Calculated properties

r2SCAN+rVV10 predicts that Ag<sub>3</sub>(PF<sub>6</sub>)F<sub>2</sub> [C222] has a mean Bader charge (Ag) of 0.75 e, a mean Bader charge (P) of 3.99 e and a mean Bader charge (F) of -0.78 e.
r2SCAN+rVV10 predicts that the Au(111)/TaN-terminated Ta<sub>2</sub>N(11−21) interface has a work of separation of 3.08 J/m², a contact angle of 0 degrees and a spacing of 2.26 Å.
GGA-PBEsol predicts that CaPd2Ga3 [P6/mmm] has a resistivity times mean free path, ρλ (in the basal plane) of 10.97 10⁻¹⁶ Ω m², a resistivity times mean free path, ρλ (along c) of 10.65 10⁻¹⁶ Ω m², a Poisson's ratio (Hill average) of 0.302, a longitudinal speed of sound in a polycrystal of 4.754 km/s, a transverse speed of sound in a polycrystal of 2.532 km/s and an elastic Debye temperature of 325.1 K.
r2SCAN+rVV10 predicts that K<sub>4</sub>Ru<sub>2</sub>OCl<sub>10</sub> (potassium μ-oxo-bis(pentachlororuthenate(IV))) [I4/mmm] has a hole mass (in the ab plane) of 1.8 m_e.
r2SCAN0 predicts that Hf7TaO16 [P1] (remark: the magnetic order is undecided) has a largest atomic moment of 0.38 μB, a magnetisation of 0.00 T and a lead of parallel spins over the best other order of 0.0 meV per magnetic atom.
r2SCAN+rVV10 gives Ba<sub>2</sub>Sc<sub>2</sub>O<sub>5</sub> [Pbam] a net magnetic moment of 0.00 μB per atom.
r2SCAN+U predicts that CsMnPuCl6 [P312] has a formation energy of -2.15 eV per atom.
r2SCAN shifted to the HSE06 gap predicts that Ba<sub>2</sub>HIO<sub>6</sub> [Cm] has an onset of direct absorption at 1 per μm of 4.89 eV, a calculated onset above band gap of 0.65 eV, an onset of direct absorption at 10 per μm of 5.53 eV, a direct absorption at 589 nm of 0.00 per μm and an efficiency of an ideal solar cell 0.5 μm thick by direct absorption of 0.0 %.
r²SCAN gives the (001) surface plane of MgZn<sub>2</sub> [C2/c] (7.2-Å-thick slab) a density of states within about 0.2 eV of the Fermi level of 0.300 states/eV per atom.
HSE gives NdO(NO<sub>3</sub>) [Pcca] (remark: 4f levels left out) a calculated band gap of 4.48 eV.
r2SCAN shifted to the HSE06 gap gives CsB<sub>3</sub>H<sub>8</sub> (caesium octahydrotriborate) [Cmcm] an onset of direct absorption at 1 per μm of 7.42 eV, a calculated onset above band gap of 0.27 eV, an onset of direct absorption at 10 per μm of 7.52 eV, a direct absorption at 589 nm of 0.00 per μm and an efficiency of an ideal solar cell 0.5 μm thick by direct absorption of 0.0 %.
r²SCAN gives Ti<sub>2</sub>MnPt<sub>3</sub> [P4/mmm] a resistivity times mean free path along worst axis of 22.8 ×10⁻¹⁶ Ω m² and a spin polarisation of current of 11 %.
r²SCAN predicts that EuZn<sub>2</sub>Ge<sub>2</sub> [P4/nmm] has a states at the Fermi level of 0.29 per eV per atom.
r²SCAN predicts that Hf<sub>2</sub>SeS<sub>2</sub> [Immm] has a reflectance (450 nm) of 27 %, a reflectance (550 nm) of 23 %, a reflectance (633 nm) of 45 % and a reflectance (650 nm) of 45 %.
r2SCAN+D3(BJ) gives Ti<sub>2</sub>N<sub>2</sub>Se [P-3m1] (at the lattice parameters of Ti<sub>2</sub>N<sub>2</sub>S) a density of states within about 0.2 eV of the Fermi level of 0.087 states/eV per atom.
r2SCAN+rVV10 predicts that Sb<sub>4</sub>TeS<sub>2</sub> [R-3m] has a shear modulus of 21 GPa and a Young's modulus of 52 GPa.